Formula & Space group & Case & Method & Remark & Result \\
\hline
Ga6Se5S & P3m1 & at 1.5 GPa & r²SCAN+D3(BJ) & - & minimum optical phonon frequency ω$_{min}$ at the Γ point (imaginary modes negative) 20.87 cm^-1 \\
HfLaNbO$_6$ & P-31c & +0.5% (0001) biaxial strain & r2SCAN & - & cell volume per atom 14.4 A^3/atom \\
Zr5CuAl2 & Pbam & - & r2SCAN & - & net magnetic moment μ 0.00 μB per atom \\
LiVFeSi & F-43m & - & r²SCAN shifted to the HSE06 gap & - & zero-frequency electronic refractive index 4.89; clamped-ion dielectric permittivity ε(∞) 23.9; refractive index n (λ = 589 nm) 7.27; absorption threshold for vertical transitions at α = 1 μm⁻¹ 1.77 eV; calculated absorption onset energy minus bandgap 0.59 eV; absorption threshold for vertical transitions at α = 10 μm⁻¹ 1.88 eV \\
CrInMgO$_4$ & Imma & - & r²SCANh & - & net magnetic moment μ 0.00 μB per atom \\
Ca$_3$HfN$_6$Zr$_2$ & C2/m & V$_{\mathrm{N}}$, Wyckoff position 4i (0.17, 0, 0.06), at the chemical potential limit that most favours the defect & r²SCAN with HSE06 band edges & further charges may be stable & formation energy with the Fermi level at midgap -1.00 eV \\
LiB6O9F & Pna21 & - & r2SCAN & - & electron density-of-states effective mass 1.1 m₀; effective density of states in the conduction band at 300 K 2.7e+19 cm^-3; energy separation to the next conduction band 0.21 eV; hole mass 7.7 m₀; density-of-states mass m$_d$* for holes 7.9 m₀; valence-band effective DOS at 300 K 5.5e+20 cm^-3 \\
BaNiIn & P21/m & - & r²SCAN+rVV10 & - & absolute value of the nuclear quadrupole coupling constant of nickel 16.4 MHz; Ni NQR frequency ν$_{NQR}$ (highest line) 8.35 MHz; V$_{zz}$(In) -11.2 ×10²¹ V/m²; asymmetry parameter η of the In EFG tensor 0.03; absolute value of the nuclear quadrupole coupling constant of indium 209 MHz; In NQR frequency ν$_{NQR}$ (highest line) 34.8 MHz \\
Ga$_3$InPSb$_3$ & P3m1 & uniaxial [1-100] strain of -2% & r2SCAN & - & minimum optical phonon frequency ω$_{min}$ at the Γ point (imaginary modes negative) 32.66 cm^-1 \\
Ag$_2$CdS$_2$Se$_2$Si & Fmm2 & - & r2SCAN & - & nearest-neighbour bond length d(Si–S) 2.15 angstrom; nearest-neighbour bond length d(Si–Se) 2.29 angstrom; nearest-neighbour bond length d(Ag–S) 2.53 angstrom; nearest-neighbour bond length d(Cd–S) 2.60 angstrom \\
AgCa$_6$PtSr$_2$ & Fm-3m & - & r2SCAN & - & ε″ (interband, 3 eV) 2.7; ε″ (interband, 5 eV) 2.3 \\
CaInPtSn & C2/m & - & r2SCAN & - & 5d orbital population per Pt atom (occupied states) 9.1; DOS-weighted average of E − E$_F$ over occupied Pt 5d states -3.57 eV; 5s orbital population per In atom (occupied states) 1.2; DOS-weighted average of E − E$_F$ over occupied In 5s states -5.90 eV; 5p orbital population per In atom (occupied states) 2.4; DOS-weighted average of E − E$_F$ over occupied In 5p states -2.99 eV \\
cubic F$_6$MnZr & Fm-3m & - & AM05 & - & net magnetic moment μ 0.62 μB per atom \\
In$_2$IrMg$_4$Ni & P-6m2 & - & r2SCAN & - & ⟨V$_{Bader}$⟩(Mg) 7.0 Å³; ⟨V$_{Bader}$⟩(Ni) 30.0 Å³; ⟨V$_{Bader}$⟩(Ir) 39.9 Å³; ⟨V$_{Bader}$⟩(In) 26.6 Å³ \\
AtBr$_5$Cs$_6$ & C2/m & - & r²SCAN+rVV10 & - & E above hull 49 meV/atom; crystal density 3.96 g/cm3; formation enthalpy with spin-orbit coupling -1.916 eV per atom \\
Fe$_2$La$_2$LiO$_{12}$Po$_2$ & P3 & - & r²SCAN+U & - & valence-band effective DOS at 300 K 2e+21 cm^-3; spacing between the uppermost valence band and the next one of like spin 1.50 eV; depth of the opposite-spin valence-band top below the VBM 0.64 eV \\
BaMgS2O8 & R-3 & - & SevenNet-0+D3(BJ) (machine-learned potential) & - & bulk elastic modulus 56 GPa \\
Ag$_3$Al$_2$Mg$_2$ & C2/m & - & r2SCAN & - & cell volume per atom 17.4 A^3/atom \\
AlGd$_3$O & Pm-3m & - & r2SCAN & - & phonon free energy F$_{ph}$(50 K) 32 meV/atom; phonon free energy F$_{ph}$(100 K) 27 meV/atom; phonon free energy F$_{ph}$(200 K) 5 meV/atom; phonon free energy F$_{ph}$(298 K) -26 meV/atom; phonon free energy F$_{ph}$(600 K) -166 meV/atom; phonon free energy F$_{ph}$(1000 K) -411 meV/atom \\
AlMg$_2$NaSe$_4$ & I-42m & - & SG4 & - & enthalpy of formation -1.03 eV per atom \\
Pb$_2$Te$_3$ & C2/c & hole carriers & r²SCAN+SOC & The undoped crystal's own electrons and holes change the coefficient by 10 μV/K or more up to 10¹⁸ per cm³ at 300 K, up to 10¹⁹ at 600 K and up to 10²⁰ at 900 K, and the second set's often at heavier doping and lower temperature too. Those values hang on the gap, and on giving electrons and holes the same relaxation time. r2SCAN usually makes a gap too narrow. HSE06 gives these bands a gap of 0.42 eV & Seebeck coefficient at 900 K and a carrier concentration of 1e+18 cm⁻³ 12 uV/K; Seebeck coefficient at 900 K and a carrier concentration of 1e+19 cm⁻³ 59 uV/K; Seebeck coefficient at 900 K and a carrier concentration of 1e+20 cm⁻³ 225 uV/K; Seebeck coefficient at 900 K and a carrier concentration of 1e+21 cm⁻³ 102 uV/K \\
MgNiSi & P4/nmm & - & r2SCAN & - & cell volume per atom 14.8 A^3/atom \\
Ca2NbVO6 & P-1 & - & r²SCAN+U & - & elastic stiffness constant C$_{45}$ -4.1 GPa; elastic stiffness constant C$_{46}$ 2.2 GPa; elastic stiffness constant C$_{56}$ 2.5 GPa \\
FO$_4$Rh$_3$ & Cm & (010) surface plane & r2SCAN & - & work function Φ 5.33 eV \\